DFT results

r2SCAN meta-GGA predicts that Ga8Ru3Ba2 in Cmmm has a cell volume of 562.6 Å³, a number of atoms in the cell of 26 and a volume per atom of 21.64 Å³.

r2SCAN meta-GGA gives ZrSe in Cmcm a cell volume (Z = 4) of 159.8 Å³.

DFT-LDA gives tetragonal TiSrO3 a cell volume of 229.8 Å³, a number of atoms in the cell of 20 and a volume per atom of 11.49 Å³.

GGA-PBEsol gives AgIO3 in P63 a cell volume of 161.8 Å³ and a number of atoms in the cell of 10.

MACE-MPA-0 (machine-learned potential) predicts that Fe3MnB4 in Pmm2 has a cell volume of 62.41 Å³, a number of atoms in the cell of 8 and a volume per atom of 7.802 Å³.

r²SCAN+U+rVV10 predicts that SnCrSeO4 in P1 has a cell volume (Z = 9) of 832.9 Å³.

r²SCAN+rVV10 predicts that BaFe2Se3 in Pm has a cell volume (12 atoms) of 296.4 Å³ and a volume per atom of 24.70 Å³.

r2SCAN meta-GGA predicts that Nb4Zr5In5N6 in P3m1 has a cell volume of 316.8 Å³ and a number of atoms in the cell of 20.